{"compound": "Y4TiN5", "space_group": "I4", "method": "r²SCAN", "magnetic moment per formula unit [μB]": 0.00}
{"compound": "YMnSe3", "space_group": "P6_3/mmc", "method": "revTPSS", "remark": "another spin order may be lower", "magnetic moment per formula unit [μB]": 3.99}
{"compound": "RbGdNiO3", "space_group": "Cmcm", "method": "r2SCAN+U", "magnetic moment per formula unit [μB]": 0.00}
{"compound": "NiCr2O4", "space_group": "Fd-3m", "method": "HSE06", "magnetic moment per formula unit [μB]": 4.00}
{"compound": "RbNaPbO3", "space_group": "C2/c", "method": "r2SCAN+rVV10", "magnetic moment per formula unit [μB]": 0.00}
{"compound": "SmTc3B2", "space_group": "P6/mmm", "method": "r²SCAN", "remark": "4f moments left out", "magnetic moment per formula unit [μB]": 0.00}
{"compound": "CuCr2VO6", "space_group": "R3", "method": "r²SCAN", "magnetic moment per formula unit [μB]": 6.0}
{"compound": "AcS2", "space_group": "P4bm", "method": "r²SCAN", "magnetic moment per formula unit [μB]": 0.00}
{"compound": "Ba3U4O13", "space_group": "I4/mmm", "method": "r²SCAN", "magnetic moment per formula unit [μB]": 0.00}
{"compound": "YOBr", "space_group": "I4/mmm", "method": "r2SCAN+D3", "magnetic moment per formula unit [μB]": 0.00}
{"compound": "MnBiSe2Br", "space_group": "Pnma", "method": "HSE06", "remark": "not the ground state", "magnetic moment per formula unit [μB]": 5.0}
{"compound": "dufrenoysite Pb2As2S5", "method": "r2SCAN+rVV10", "magnetic moment per formula unit [μB]": 0.00}
{"compound": "La2CSe", "space_group": "R-3m", "method": "HSE06", "magnetic moment per formula unit [μB]": 0.00}
{"compound": "La8Mn4O17", "space_group": "C2", "method": "PBE+U", "remark": "another spin order may be lower", "magnetic moment per formula unit [μB]": 18.01}
{"compound": "Ag2Sb2MnS6", "space_group": "C2/m", "method": "r²SCAN", "remark": "other calculations of this phase find no net moment", "magnetic moment per formula unit [μB]": 4.52}
{"compound": "NbVFe2", "space_group": "P4/mmm", "method": "r2SCAN-L", "magnetic moment per formula unit [μB]": 0.68}
{"compound": "CuVTeSe", "space_group": "Pmm2", "method": "TPSS", "remark": "another spin order may be lower", "magnetic moment per formula unit [μB]": 2.00}
{"compound": "Cu2AlSi2As3Se2", "space_group": "Imm2", "method": "HSE06", "magnetic moment per formula unit [μB]": 0.00}
{"compound": "CsCaSb", "space_group": "P6_3/mmc", "method": "r2SCAN+rVV10", "magnetic moment per formula unit [μB]": 0.00}
{"compound": "MnFe2Sn2O7(OH)3", "space_group": "Pmn2_1", "method": "r²SCAN", "magnetic moment per formula unit [μB]": 0.00}
{"compound": "FeCo4", "space_group": "P-3m1", "method": "GGA-PBEsol", "remark": "another spin order may be lower", "magnetic moment per formula unit [μB]": 8.45}
{"compound": "YAg2BiSe4", "space_group": "C2/m", "method": "r2SCAN+rVV10", "magnetic moment per formula unit [μB]": 0.00}
{"compound": "Co3Si2Ge", "space_group": "P-3m1", "method": "r2SCAN+SOC", "remark": "another spin order may be lower", "magnetic moment per formula unit [μB]": 2.79}
{"compound": "Y7TiNb8O32", "space_group": "C2", "method": "r2SCANh", "remark": "the magnetic order is undecided", "magnetic moment per formula unit [μB]": 1.00}
{"compound": "CoGeAs", "space_group": "Pmn2_1", "method": "r²SCAN", "remark": "the magnetic order is undecided", "magnetic moment per formula unit [μB]": 0.2}
{"compound": "MoIn2SbO8", "space_group": "Cmmm", "method": "HSE06", "remark": "other calculations of this phase find no net moment", "magnetic moment per formula unit [μB]": 1.00}
{"compound": "AgBaF4", "space_group": "I4/mcm", "method": "r²SCAN", "magnetic moment per formula unit [μB]": 0.00}
{"compound": "NbMo4Ge10", "space_group": "I4/mmm", "method": "r²SCAN", "magnetic moment per formula unit [μB]": 0.00}
{"compound": "CuCrV2O8", "space_group": "C2/m", "method": "r²SCAN", "remark": "another spin order may be lower", "magnetic moment per formula unit [μB]": 1.00}
{"compound": "FeCo3Ni2", "space_group": "P3m1", "method": "r²SCAN", "remark": "another spin order may be lower", "magnetic moment per formula unit [μB]": 9.59}
{"compound": "C15 CaAl2", "space_group": "Fd-3m", "method": "r²SCAN", "magnetic moment per formula unit [μB]": 0.00}
{"compound": "CoAl3O6", "space_group": "R3", "method": "r2SCAN+U", "magnetic moment per formula unit [μB]": 0.00}